compound & system & theory & mean-field Néel temperature by the fit to orders [K] & Curie-Weiss temperature by the fit to orders [K] \\
\hline
pseudobrookite-type ferrous dititanate & transition: Néel & r²SCAN fit to orders & 150 & -107 \\